| formula | symmetry | system | method | median mean free path of heat carriers [nm] | median phonon group velocity (heat-carrying modes) [km/s] | median lifetime of heat-carrying phonons [ps] |
|---|---|---|---|---|---|---|
| MoBa<sub>2</sub>O<sub>3</sub>F<sub>4</sub> | Cc | 300 K | r2SCAN | 10 | 2.3 | 4.5 |
| Ga<sub>4</sub>As<sub>3</sub>N | P-43m | 600 K | r2SCAN | 66 | 2.5 | 25 |